Calculated properties

Task: estimate the SevenNet-l3i5 (machine-learned potential) result for SrHfO3 in R3m.
Answer: conventional cell volume (hexagonal axes) 213.1 Å³ and number of atoms in the cell 15

Task: estimate the r2SCAN meta-GGA result for tetragonal Mg2CuGaTe4 in I-42m, No. 121.
Answer: volume of the conventional unit cell 487.5 Å³ and number of atoms in the cell 16